DFT (PBEsol) run on GaAg₂BaGe (I4mm) finished: lowest zone-center optical phonon frequency (negative if imaginary) = 41.52 cm⁻¹
PET-MAD-S 1.6 (machine-learned potential) run on WTa₈ (I4/mmm) finished: lowest zone-center optical phonon frequency (negative if imaginary) = 65.92 cm⁻¹
HSE06 hybrid DFT run on CaScAu2Ga2 (P-3m1), at 4 GPa finished: lowest zone-center optical phonon frequency (negative if imaginary) = 71.40 cm⁻¹
PET-OMat-S (machine-learned potential) run on In₃PAsSb (Cm) finished: lowest zone-center optical phonon frequency (negative if imaginary) = 46.80 cm⁻¹, direction-averaged lattice contribution to the thermal conductivity at 300 K = 10.72 W m-1 K-1, average lattice thermal conductivity of the isotopically pure crystal at 300 K = 10.75 W m-1 K-1
PET-OMAD-S (machine-learned potential) run on BaSb (P6̄m2) finished: lowest zone-center optical phonon frequency (negative if imaginary) = 76.76 cm⁻¹
PET-OMat-S+D3(BJ) (machine-learned potential) run on Hg₃Pb₃SeTe₅ (Pmm2) finished: lowest zone-center optical phonon frequency (negative if imaginary) = -38.06 cm⁻¹
HSE06+D3(BJ) run on Bi₂BaO₄ (C2/m), under 3 GPa finished: lowest zone-center optical phonon frequency (negative if imaginary) = 44.79 cm⁻¹
HISS run on ZrSc₄ (I4/m) finished: lowest zone-center optical phonon frequency (negative if imaginary) = 77.80 cm⁻¹